Calculated properties

Hf3Ta2RuN6 (hafnium tantalum ruthenium nitride) in #156; PBEsol+DMFT; electronic heat capacity coefficient γ 8.36 mJ/(mol K²)
Ba-In-Sn compound Ba2In3Sn in #8; r2SCAN; energy above hull 43 meV/atom; cohesive energy 3.06 eV/atom; states at Fermi level 0.38 per eV per atom; unenhanced Sommerfeld coefficient 5.34 mJ/(mol K²); density 6.13 g/cm³; formation energy with spin-orbit coupling -0.640 eV/atom